Calculated properties

formula  space group  method  remark  result
Ca3AuAl3Si2  P-62m  r²SCAN  -  interband ε2 (3 eV) 18; interband ε2 (5 eV) 6.3
Cd₇Ir₃  Im3̄m  SevenNet-0 (machine-learned potential)  -  volume 21.2 Å³/atom
NdKS₂  R3̄m  r2SCAN+rVV10  4f levels left out  calculated least direct gap 3.01 eV
ThTcCo3  P-6m2  r²SCAN  -  net magnetic moment 0.00 μB/atom
CuNbS3  Pnma  r²SCAN  -  energy above hull 0.0 meV/atom; cohesive energy 4.73 eV/atom; density 4.20 g/cm³
Ca6Zn2N  P21/c  r²SCAN  -  plasma frequency 2.63 eV; rms Fermi velocity 3.43 ×10⁵ m/s; resistivity times mean free path 26.4 ×10⁻¹⁶ Ω m²; lowest plasma frequency 2.55 eV; highest plasma frequency 2.76 eV; resistivity times mean free path along best axis 24.6 ×10⁻¹⁶ Ω m²
UIn₃Sc₂Te₆  C2/m  r2SCAN+rVV10  -  states at the Fermi level per eV per atom of its element (Te 5p) 0.007
Al₁₂Li  I4/mmm  r²SCAN  -  net magnetic moment 0.00 μB/atom